DFT results

Within DFT (PBEsol), HgI4Na2 (I-4, #82) is found to have a cell volume (Z = 2) of 583.4 Å³.

Within DFT (r2SCAN), YZn2Zr2 (Cmcm, #63) is found to have a volume of the unit cell of 417.4 Å³ and a number of formula units Z of 4.

GeSi (Imm2, #44) was studied in DFT (PBEsol), where its unit-cell volume (12 atoms) equals 255.4 Å³.

Within DFT (r2SCAN), LaNb2Ga2 (I4/mmm) is found to have a unit-cell volume (Z = 2) of 210.8 Å³.